| crystal | symmetry | method | result |
|---|---|---|---|
| VSe4I | C2/c | r2SCAN+rVV10 | number of 3d electrons per vanadium atom in filled states 3.9; occupied V 3d band center relative to the Fermi level -2.24 eV; number of 4p electrons per selenium atom in filled states 4.2; occupied Se 4p band center relative to the Fermi level -3.55 eV; number of 5p electrons per iodine atom in filled states 5.1; occupied I 5p band center relative to the Fermi level -2.36 eV |
| CoRh3 | Imm2 | r²SCAN | number of 3d electrons per cobalt atom in filled states 7.6; occupied Co 3d band center relative to the Fermi level -2.85 eV; number of 4d electrons per rhodium atom in filled states 8.2; occupied Rh 4d band center relative to the Fermi level -3.15 eV |
| Rb6H4Se | Cmcm | r2SCAN+rVV10 | number of 4p electrons per rubidium atom in filled states 6.0; occupied Rb 4p band centre relative to the VBM -11.27 eV; number of 1s electrons per hydrogen atom in filled states 1.6; occupied H 1s band centre relative to the VBM -1.24 eV; number of 4p electrons per selenium atom in filled states 5.4; occupied Se 4p band centre relative to the VBM -0.59 eV |
| Ta6W | R-3 | r²SCAN | number of 5d electrons per tantalum atom in filled states 4.0; occupied Ta 5d band center relative to the Fermi level -1.80 eV; number of 5d electrons per tungsten atom in filled states 5.0; occupied W 5d band center relative to the Fermi level -2.04 eV |
| Ca2Pt2ZnSn3 | Cm | r²SCAN | number of 5p electrons per tin atom in filled states 3.1; occupied Sn 5p band center relative to the Fermi level -3.24 eV |
| Y4ZnSb | F-43m | r²SCAN | number of 5p electrons per antimony atom in filled states 3.8; occupied Sb 5p band center relative to the Fermi level -3.09 eV |
| V3WFe2 | Cmmm | r²SCAN | number of 3d electrons per vanadium atom in filled states 3.9; occupied V 3d band center relative to the Fermi level -2.12 eV; number of 5d electrons per tungsten atom in filled states 5.2; occupied W 5d band center relative to the Fermi level -2.54 eV; number of 3d electrons per iron atom in filled states 6.7; occupied Fe 3d band center relative to the Fermi level -2.89 eV |
| Th2PbC | R-3m | r²SCAN | number of 6d electrons per thorium atom in filled states 2.6; number of 5f electrons per thorium atom in filled states 0.5; occupied Th 5f band center relative to the Fermi level -1.77 eV; number of 6s electrons per lead atom in filled states 1.6; occupied Pb 6s band center relative to the Fermi level -8.49 eV; number of 6p electrons per lead atom in filled states 2.6 |
| C8H10N4O4S | P-1 | r2SCAN+rVV10 | number of 2p electrons per carbon atom in filled states 2.5; occupied C 2p band centre relative to the VBM -5.41 eV; number of 1s electrons per hydrogen atom in filled states 0.5; occupied H 1s band centre relative to the VBM -7.11 eV; number of 2p electrons per oxygen atom in filled states 4.6; occupied O 2p band centre relative to the VBM -3.93 eV |
| C16H20MnN6O8 | P-1 | r2SCAN+rVV10 | number of 2p electrons per nitrogen atom in filled states 3.3; occupied N 2p band centre relative to the VBM -5.67 eV; number of 1s electrons per hydrogen atom in filled states 0.5; occupied H 1s band centre relative to the VBM -7.28 eV |
| LaFe10Si2 | Immm | r²SCAN | number of 5d electrons per lanthanum atom in filled states 2.7; occupied La 5d band center relative to the Fermi level -2.72 eV; number of 4f electrons per lanthanum atom in filled states 0.2; occupied La 4f band center relative to the Fermi level -1.86 eV; number of 3d electrons per iron atom in filled states 6.8; occupied Fe 3d band center relative to the Fermi level -2.56 eV |
| CsK2Np3S8 | Pc | r2SCAN+rVV10 | number of 5p electrons per cesium atom in filled states 6.0; occupied Cs 5p band centre relative to the VBM -7.99 eV; number of 3p electrons per potassium atom in filled states 6.0; occupied K 3p band centre relative to the VBM -13.48 eV; number of 6d electrons per neptunium atom in filled states 2.3; number of 5f electrons per neptunium atom in filled states 3.9 |
| Sc2HfZnN | P4/mmm | r²SCAN | number of 3d electrons per scandium atom in filled states 1.9; occupied Sc 3d band center relative to the Fermi level -2.02 eV; number of 5d electrons per hafnium atom in filled states 3.1; occupied Hf 5d band center relative to the Fermi level -2.17 eV; number of 3d electrons per zinc atom in filled states 9.9; occupied Zn 3d band center relative to the Fermi level -6.87 eV |
| La2Zn6In | P-3m1 | r²SCAN | number of 5s electrons per indium atom in filled states 1.4; occupied In 5s band center relative to the Fermi level -5.84 eV; number of 5p electrons per indium atom in filled states 2.9; occupied In 5p band center relative to the Fermi level -2.40 eV |
| AuSn3 | I4/mmm | r²SCAN | number of 5d electrons per gold atom in filled states 9.6; occupied Au 5d band center relative to the Fermi level -5.12 eV; number of 5s electrons per tin atom in filled states 1.6; occupied Sn 5s band center relative to the Fermi level -7.02 eV; number of 5p electrons per tin atom in filled states 2.5; occupied Sn 5p band center relative to the Fermi level -3.16 eV |
| Bi2NiAlO6 | R3 | r2SCAN+U | number of 3d electrons per nickel atom in filled states 8.2; occupied Ni 3d band centre relative to the VBM -2.97 eV; number of 2p electrons per oxygen atom in filled states 5.1; occupied O 2p band centre relative to the VBM -3.01 eV |
| HfFe | Pm-3m | r²SCAN | number of 5d electrons per hafnium atom in filled states 3.1; occupied Hf 5d band center relative to the Fermi level -2.35 eV; number of 3d electrons per iron atom in filled states 7.0; occupied Fe 3d band center relative to the Fermi level -1.57 eV |
| Cu2WTe4 | P-42m | r2SCAN+rVV10 | number of 3d electrons per copper atom in filled states 9.7; occupied Cu 3d band centre relative to the VBM -3.02 eV; number of 5d electrons per tungsten atom in filled states 5.0; occupied W 5d band centre relative to the VBM -3.06 eV; number of 5s electrons per tellurium atom in filled states 1.8; occupied Te 5s band centre relative to the VBM -11.40 eV |
| CoRuAl2 | P4/mmm | r²SCAN | number of 3d electrons per cobalt atom in filled states 8.0; occupied Co 3d band center relative to the Fermi level -1.37 eV; number of 4d electrons per ruthenium atom in filled states 7.7; occupied Ru 4d band center relative to the Fermi level -2.32 eV; number of 3p electrons per aluminum atom in filled states 2.1; occupied Al 3p band center relative to the Fermi level -3.85 eV |
| SrPd2ZnGa | I-4m2 | r²SCAN | number of 4d electrons per palladium atom in filled states 9.5; occupied Pd 4d band center relative to the Fermi level -3.22 eV; number of 3d electrons per zinc atom in filled states 10; occupied Zn 3d band center relative to the Fermi level -7.42 eV; number of 4s electrons per gallium atom in filled states 1.5; occupied Ga 4s band center relative to the Fermi level -6.33 eV |
| La2Pt6InB | R-3m | r²SCAN | number of 5s electrons per indium atom in filled states 1.1; occupied In 5s band center relative to the Fermi level -6.94 eV; number of 5p electrons per indium atom in filled states 2.1; occupied In 5p band center relative to the Fermi level -3.64 eV; number of 2p electrons per boron atom in filled states 2.6; occupied B 2p band center relative to the Fermi level -5.54 eV |
| RbAg2Br3 | Cmcm | r2SCAN+rVV10 | number of 4p electrons per rubidium atom in filled states 6.0; occupied Rb 4p band centre relative to the VBM -9.92 eV; number of 4d electrons per silver atom in filled states 9.9; occupied Ag 4d band centre relative to the VBM -2.50 eV; number of 4p electrons per bromine atom in filled states 5.6; occupied Br 4p band centre relative to the VBM -2.03 eV |
| BaIrIn | P2_1/c | r²SCAN | number of 5p electrons per barium atom in filled states 5.9; occupied Ba 5p band center relative to the Fermi level -13.69 eV; number of 5d electrons per iridium atom in filled states 8.3; occupied Ir 5d band center relative to the Fermi level -2.12 eV; number of 5s electrons per indium atom in filled states 1.5; occupied In 5s band center relative to the Fermi level -5.61 eV |
| Sc4OsGa3 | P4/mmm | r²SCAN | number of 3d electrons per scandium atom in filled states 1.9; occupied Sc 3d band center relative to the Fermi level -2.01 eV; number of 5d electrons per osmium atom in filled states 7.1; occupied Os 5d band center relative to the Fermi level -2.25 eV; number of 4s electrons per gallium atom in filled states 1.2; occupied Ga 4s band center relative to the Fermi level -6.64 eV |